Simulation summary

Ga6Ag3Mg [Cmc21] by r2SCAN → energy above hull 100 meV/atom, cohesive energy 2.69 eV/atom, states at Fermi level 0.31 per eV per atom, unenhanced Sommerfeld coefficient 7.4 mJ/(mol K²), density 7.02 g/cm³
Cr2LuSi2 [I4/mmm] by r2SCAN → energy above hull 0.0 meV/atom, cohesive energy 4.65 eV/atom, states at Fermi level 0.43 per eV per atom, unenhanced Sommerfeld coefficient 5.00 mJ/(mol K²), density 6.85 g/cm³
Pt5Co [C2/m] by r2SCAN → energy above hull 31 meV/atom, cohesive energy 5.59 eV/atom, states at Fermi level 1.01 per eV per atom, unenhanced Sommerfeld coefficient 14.34 mJ/(mol K²), density 19.39 g/cm³, formation energy with spin-orbit coupling -0.059 eV/atom
HfZr2Al [P4/mmm] by r2SCAN → energy above hull 23 meV/atom, cohesive energy 5.62 eV/atom, states at Fermi level 0.72 per eV per atom, unenhanced Sommerfeld coefficient 6.80 mJ/(mol K²), density 7.78 g/cm³, formation energy with spin-orbit coupling -0.283 eV/atom
Ca2Sr7 [P-62m] by r2SCAN → energy above hull 24 meV/atom, cohesive energy 1.84 eV/atom, states at Fermi level 1.02 per eV per atom, unenhanced Sommerfeld coefficient 21.60 mJ/(mol K²), density 2.37 g/cm³
Ni2GdGeSi [I4mm] by r2SCAN → energy above hull 0.0 meV/atom, cohesive energy 5.14 eV/atom, states at Fermi level 0.66 per eV per atom, unenhanced Sommerfeld coefficient 7.75 mJ/(mol K²), density 8.02 g/cm³
AlPd6Ba2P [R-3m] by r2SCAN → energy above hull 40 meV/atom, cohesive energy 4.34 eV/atom, states at Fermi level 0.10 per eV per atom, unenhanced Sommerfeld coefficient 2.4 mJ/(mol K²), density 7.62 g/cm³
Ag4TiSc [P4/mmm] by r2SCAN → energy above hull 51 meV/atom, cohesive energy 3.48 eV/atom, states at Fermi level 0.35 per eV per atom, unenhanced Sommerfeld coefficient 4.98 mJ/(mol K²), density 8.19 g/cm³
Ni5PtZn2 [Cmmm] by r2SCAN → energy above hull 55 meV/atom, cohesive energy 4.16 eV/atom, states at Fermi level 0.63 per eV per atom, unenhanced Sommerfeld coefficient 11.84 mJ/(mol K²), density 10.95 g/cm³, formation energy with spin-orbit coupling -0.168 eV/atom
NiCu5Au4 [P4/mmm] by r2SCAN → energy above hull 32 meV/atom, cohesive energy 3.80 eV/atom, states at Fermi level 0.31 per eV per atom, unenhanced Sommerfeld coefficient 7.4 mJ/(mol K²), density 14.02 g/cm³, formation energy with spin-orbit coupling -0.026 eV/atom
Ni2Rh3 [C2/m] by r2SCAN → energy above hull 33 meV/atom, cohesive energy 5.09 eV/atom, states at Fermi level 1.27 per eV per atom, unenhanced Sommerfeld coefficient 15.00 mJ/(mol K²), density 11.16 g/cm³
BaSrNiZn [R3m] by r²SCAN+rVV10 → energy above hull 35 meV/atom, cohesive energy 2.79 eV/atom, states at Fermi level 0.54 per eV per atom, unenhanced Sommerfeld coefficient 5.12 mJ/(mol K²), density 4.43 g/cm³
Au4Ag4Pd3 [Amm2] by r2SCAN → energy above hull 75 meV/atom, cohesive energy 3.45 eV/atom, states at Fermi level 0.28 per eV per atom, unenhanced Sommerfeld coefficient 7.4 mJ/(mol K²), density 13.23 g/cm³, formation energy with spin-orbit coupling -0.044 eV/atom
Tl2HgSbS4 [C2] by r²SCAN+rVV10 → energy above hull 77 meV/atom, cohesive energy 2.85 eV/atom, states at Fermi level 0.31 per eV per atom, unenhanced Sommerfeld coefficient 5.76 mJ/(mol K²), density 7.08 g/cm³, formation energy with spin-orbit coupling -0.249 eV/atom
Ni5S4 [I-42m] by r2SCAN → energy above hull 62 meV/atom, cohesive energy 4.29 eV/atom, states at Fermi level 0.82 per eV per atom, unenhanced Sommerfeld coefficient 17.46 mJ/(mol K²), density 5.39 g/cm³
TcCe7Br12 [R-3] by r²SCAN+U → energy above hull 0.0 meV/atom, states at Fermi level 0.41 per eV per atom, unenhanced Sommerfeld coefficient 19.2 mJ/(mol K²), density 4.59 g/cm³